DFT results

GaF3 (R-3c, No. 167) was studied in r2SCAN+U, where its unit-cell volume (hexagonal axes, Z = 6) equals 276.5 Å³ and its volume per atom equals 11.52 Å³.
HfAu3 (Pmmn, No. 59) was studied in r²SCAN, where its unit cell volume equals 143.2 Å³ and its number of atoms in the cell equals 8.